DFT results

r²SCAN gives SrSi on β-Ga2O3(001) a γ_int of -4.80 J m⁻².
r²SCAN gives a LaZn5/GaAs(001) Schottky contact a γ_int of 0.05 J m⁻².
r²SCAN gives TiNi2Ga on 3C-SiC(001) a γ_int of 1.04 J m⁻².
r²SCAN gives a Ni3Si/3C-SiC(001) Schottky contact a γ_int of 1.83 J m⁻².
r²SCAN predicts that a ScRh/InAlAs2(110) Schottky contact has a γ_int of 0.35 J m⁻².
r²SCAN gives a Mo3Si/Si(110) Schottky contact, with interfacial Ge a γ_int of 1.28 J m⁻².
r²SCAN gives a HfNi2Ga/diamond(001) Schottky contact a γ_int of 3.89 J m⁻².
r²SCAN gives a ScCo/3C-SiC(001) Schottky contact a γ_int of 1.52 J m⁻².